First-principles data

formula, symmetry, theory, peak figure of merit with holes at 600 K for the lattice scaled from 300 K
ordered CuGa₀.₅Al₀.₅Te₂, "I4̄, #82", "derived from AMSET without the carriers' screening of phonons (r2SCAN's bands fitted to HSE06's, with spin-orbit coupling), and from the phonons' Boltzmann equation (r2SCAN+rVV10)", 0.246
Ca₆Sn₂NF, "Fm3̄m, #225", "derived from AMSET without the carriers' screening of phonons (r2SCAN's bands fitted to HSE06's, with spin-orbit coupling), and from the phonons' Boltzmann equation (r2SCAN)", 0.398
K₂PtO₂, "Immm, #71", "derived from AMSET without the carriers' screening of phonons (r2SCAN's bands fitted to HSE06's, with spin-orbit coupling), and from the phonons' Boltzmann equation (r2SCAN+rVV10)", 0.0303
Cd₄BeSe₅, "I4̄, #82", "derived from AMSET without the carriers' screening of phonons (r2SCAN's bands fitted to HSE06's, with spin-orbit coupling), and from the phonons' Boltzmann equation (r2SCAN+rVV10)", 0.252
MgZrN2, I41/amd, "derived from AMSET without the carriers' screening of phonons (r2SCAN's bands fitted to HSE06's, with spin-orbit coupling), and from the phonons' Boltzmann equation (r2SCAN)", 0.102
BiInS3, P21/m, "derived from AMSET without the carriers' screening of phonons (r2SCAN's bands fitted to HSE06's, with spin-orbit coupling), and from the phonons' Boltzmann equation (r2SCAN+rVV10)", 0.56
ZnInPSe, R3m, "derived from AMSET without the carriers' screening of phonons (r2SCAN's bands fitted to HSE06's, with spin-orbit coupling), and from the phonons' Boltzmann equation (r2SCAN)", 0.127
Si2TeSe2, Cc, "derived from AMSET without the carriers' screening of phonons (r2SCAN's bands fitted to HSE06's, with spin-orbit coupling), and from the phonons' Boltzmann equation (r2SCAN+rVV10)", 0.74